Calculated properties

HfY4N5 (space group I4, tetragonal) by r²SCAN => total magnetic moment 0.00 μB per formula unit
Tl2SCl6 (space group Fm-3m) by r²SCAN+rVV10 => magnetic moment 0.00 μB/formula unit
Fe2Ir2CaSrGe4 (space group C222, orthorhombic) by HSE06 (remark: another spin order may be lower) => magnetic moment 6.50 μB/formula unit
UY3Rb4Se8 (space group R-3m, rhombohedral) by r²SCAN+rVV10 => total magnetic moment 3.00 μB per formula unit
IrBiCa2O6 (space group P21/c, monoclinic) by r²SCAN => total spin moment 0.00 μB/formula unit
NiSc7W12O48 (space group P1) by r²SCAN (remark: the magnetic order is undecided) => total spin moment 3.00 μB/formula unit
YbRe3O12 (space group P63/m) by r²SCAN (remark: the magnetic order is undecided) => total spin moment 1.00 μB per formula unit
LiNiBr4 (space group P21/c) by r²SCAN+U+rVV10 => net moment 0.00 μB/formula unit
Ga2CoLi (space group Fm-3m, cubic) by PBE => total spin moment 0.00 μB/formula unit
PtCo2Fe3 (space group Cmmm, orthorhombic) by revPBE (remark: another spin order may be lower) => net magnetic moment 12.33 μB per formula unit
FeAl (space group Pm-3m) by LAK (remark: other calculations of this phase find no net moment) => net moment per formula unit 2.45 μB
La3SbO3 (space group Pnma, orthorhombic) by r²SCAN => total magnetic moment 0.00 μB/formula unit
Cr2V4O13 (space group Fmmm) by PBE+U (remark: another spin order may be lower) => total magnetic moment 6.00 μB per formula unit
PVS4 (space group C2/m, monoclinic) by r²SCAN+D3(BJ) (remark: other calculations of this phase find no net moment) => net magnetic moment 2.00 μB per formula unit
MoDyO4Br (space group P-1, triclinic) by r²SCAN+rVV10 (remark: 4f moments left out) => net magnetic moment 0.00 μB/formula unit
VSr2O3 (space group C2/m, monoclinic) by PBEsol+SOC => magnetic moment 0.00 μB per formula unit
V3TaZn2O12 (space group P1, triclinic) by r²SCAN => net moment per formula unit 0.00 μB
IrMg4Ca (space group Cmcm, orthorhombic) by r²SCAN => net moment per formula unit 0.00 μB
MnGeS3 (space group P-1, triclinic) by r²SCAN+rVV10 => total magnetic moment 0.00 μB per formula unit
zincblende CoO by r²SCAN+U => total magnetic moment per formula unit 0.00 μB
GaY (space group Cmcm, orthorhombic) by r²SCAN => net magnetic moment 0.3 μB/formula unit
MnBiSe3 (space group P21/m, monoclinic) by LDA => net moment 3.18 μB/formula unit
BCN (space group Cm, monoclinic) by r²SCAN+rVV10 => net magnetic moment per f.u. 0.00 μ_B
CsPtGa4Si2 (space group P4/mmm) by r²SCAN => net magnetic moment 0.00 μB per formula unit